Simulation summary

Calculations on Na<sub>2</sub>LiSc<sub>3</sub>Se<sub>6</sub> (C2/m) with r2SCAN yield a calculated least direct gap of 2.24 eV.
Calculations on NaFeBr<sub>4</sub> (Pnma) with r²SCAN+U+rVV10 yield an electrons per atom (filled shells, Fe 3d) of 5.9, a band centre from the valence band top (filled shells, Fe 3d) of -5.30 eV, an electrons per atom (filled shells, Br 4p) of 5.5 and a band centre from the valence band top (filled shells, Br 4p) of -1.31 eV.